DFT results

CdInSbTe (No. 24) by r2SCAN+rVV10 -> unit cell volume (Z = 4) 557.3 Å³
Ti3W3Al2 (R32) by DFT-PBEsol -> volume of the unit cell (hexagonal axes) 371.2 Å³, number of atoms in the cell 24, volume per atom 15.47 Å³